Calculated properties

In the lab, SrWO4 (I41/a) shows a linear thermal expansion coefficient of 27.3 10⁻⁶/K (scheelite, single crystal, along c), a heat capacity of 125.5 J/(mol K) (298 K) and a standard entropy of 138.07 J/(mol K) (298 K). When tetragonal strontium tungstate (SrWO4) is calculated with DFT (PBEsol), the lowest zone-center optical phonon frequency (negative if imaginary) is 67.12 cm⁻¹, the orientation-averaged linear thermal expansion coefficient α_L(300 K) is 11.82 10⁻⁶/K, the average Grüneisen parameter at room temperature is 1.143, the constant-pressure heat capacity at room temperature is 116.64 J/(mol K) and the S(298.15 K) is 141.72 J/(mol K).
When barium telluride (BaTe) in #221 is calculated with r2SCAN+rVV10, harmonic, at constant volume, the r²SCAN-calculated harmonic lattice heat capacity C_v at 298 K is 49.4 J/(mol K).